{"compound": "Ba2SrTl", "space_group": "I4/m", "method": "r2SCAN+rVV10", "total magnetic moment per atom [Bohr magnetons per atom]": 0.12}